Simulation summary

CuInSnTe₄ in I4̄, No. 82
functional: r²SCAN with spin-orbit coupling
single-axis share of the spin texture at the conduction band minimum in r²SCAN: 50 %
r2SCAN spin splitting at the conduction band minimum: 2 meV
r2SCAN spin splitting at the valence band maximum: 5 meV
split-off energy Δ0 at the VBM in r²SCAN: 0.615 eV
Rashba parameter at the conduction band minimum (r2SCAN): 0.10 eV Å

Li2MgSiSe4 in I-4
functional: r²SCAN with spin-orbit coupling
single-axis share of the spin texture at the conduction band minimum in r²SCAN: 57 %
r2SCAN VBM valley splitting: 0.000 meV

CH₃NH₃SnBr₃ in Pm, No. 6
functional: r²SCAN with spin-orbit coupling
single-axis share of the spin texture at the conduction band minimum in r²SCAN: 100 %
r2SCAN spin splitting at the conduction band minimum: 55 meV
conduction-band split-off energy (r2SCAN): 0.457 eV
single-axis spin fraction at the valence band edge in r²SCAN: 78 %
r2SCAN spin splitting at the valence band maximum: 18 meV

NaPb2SbS4 in C2
functional: r²SCAN with spin-orbit coupling
single-axis share of the spin texture at the conduction band minimum in r²SCAN: 100 %
r2SCAN spin splitting at the conduction band minimum: 104 meV
single-axis spin fraction at the valence band edge in r²SCAN: 92 %
r2SCAN spin splitting at the valence band maximum: 133 meV
Rashba parameter at the conduction band minimum (r2SCAN): 2.07 eV Å